Simulation summary

Au4Sc3Sn4 (Immm) by r2SCAN meta-GGA -> worst-axis ρ0λ 44.0 ×10⁻¹⁶ Ω m²
La3Rh7Sb4 (C2/m) by r2SCAN meta-GGA -> worst-axis ρ0λ 43.4 ×10⁻¹⁶ Ω m²
AlB4Y (Pbam) by r2SCAN meta-GGA -> worst-axis ρ0λ 37.8 ×10⁻¹⁶ Ω m²
AuCu3Y2 (Fmmm) by r2SCAN meta-GGA -> worst-axis ρ0λ 17.7 ×10⁻¹⁶ Ω m²
LaPdCd (P-62m) by r2SCAN meta-GGA -> worst-axis ρ0λ 24.1 ×10⁻¹⁶ Ω m²
Rh3CuZn4 (I4/mmm) by r2SCAN meta-GGA -> worst-axis ρ0λ 16.4 ×10⁻¹⁶ Ω m²
Ir4Mn3Ni (Pmmm) by r2SCAN meta-GGA -> worst-axis ρ0λ 15.2 ×10⁻¹⁶ Ω m², charge-current spin polarization Pj -5 %
BiCSc3 (Cmcm) by r2SCAN meta-GGA -> worst-axis ρ0λ 79.5 ×10⁻¹⁶ Ω m²
Ge2IrPtZn4 (P-6m2) by r2SCAN meta-GGA -> worst-axis ρ0λ 137 ×10⁻¹⁶ Ω m²
InPd5Y12 (Immm) by r2SCAN meta-GGA -> worst-axis ρ0λ 45.5 ×10⁻¹⁶ Ω m²
C2Nb4PSb (P-6m2) by r2SCAN meta-GGA -> worst-axis ρ0λ 13.5 ×10⁻¹⁶ Ω m²
GaLa4 (P-421c) by r2SCAN meta-GGA -> worst-axis ρ0λ 35.5 ×10⁻¹⁶ Ω m²
La4Br5Cl (C2/m) by r2SCAN+rVV10 -> worst-axis ρ0λ 86.8 ×10⁻¹⁶ Ω m²
Al2Au3Ca (Pnma) by r2SCAN meta-GGA -> worst-axis ρ0λ 23.6 ×10⁻¹⁶ Ω m²
Gd2InNi2 (Cmmm) by r2SCAN meta-GGA -> worst-axis ρ0λ 28.9 ×10⁻¹⁶ Ω m²
Ir4Y11Zn9 (Cmmm) by r2SCAN meta-GGA -> worst-axis ρ0λ 57.6 ×10⁻¹⁶ Ω m²
Pt3AlSi5 (C2/c) by r2SCAN meta-GGA -> worst-axis ρ0λ 23.1 ×10⁻¹⁶ Ω m²
CaPdZn (Pnma) by r2SCAN meta-GGA -> worst-axis ρ0λ 18.4 ×10⁻¹⁶ Ω m²
Sc4ZrPd (P4/mmm) by r2SCAN meta-GGA -> worst-axis ρ0λ 41.8 ×10⁻¹⁶ Ω m²
LaScIr (P4/nmm) by r2SCAN meta-GGA -> worst-axis ρ0λ 13.3 ×10⁻¹⁶ Ω m²
Au4GeIn (C2/m) by r2SCAN meta-GGA -> worst-axis ρ0λ 29.7 ×10⁻¹⁶ Ω m²
AgAuCa2 (Amm2) by r2SCAN meta-GGA -> worst-axis ρ0λ 18.7 ×10⁻¹⁶ Ω m²
Rh2PdSi2 (P4/mbm) by r2SCAN meta-GGA -> worst-axis ρ0λ 17.3 ×10⁻¹⁶ Ω m²
Al8Ir2Mn (Immm) by r2SCAN meta-GGA -> worst-axis ρ0λ 109 ×10⁻¹⁶ Ω m²